Simulation summary

Formula, Space group, Functional, Remark, Result
PdTiO₂, "Pmm2, No. 25", r²SCAN+U, the magnetic order is undecided, magnetic moment 0.11 μB per formula unit
Sc₂Ru₃Co, "R-3m, No. 166", r2SCAN, -, magnetic moment per formula unit 0.90 μB
LaBiO₂Te, "Cmcm, No. 63", PBE, -, total spin moment per formula unit 0.00 μB
SrNiMnAs₂, "I-4m2, No. 119", PBEsol, -, total magnetic moment per formula unit 2.89 μB